Calculations on TbCmV2O8 in I-4m2, tetragonal with r²SCAN yield a sizes of spin moments without 4f moments (with spin-orbit coupling, Cm) of 6.10 μB and a net non-4f spin moment including spin–orbit interaction of 6.84 μB per formula unit.